First-principles data

According to SCAN+rVV10, ScInN2 [Pmma] has a hole effective mass mh* harmonically averaged over directions of 0.746 m₀.
At the r2SCAN level, ScPd4Ag [C2/m] shows an average Bader volume of Sc of 10.0 Å3, an average Bader volume of Pd of 17.3 Å3 and an average Bader volume of Ag of 16.2 Å3.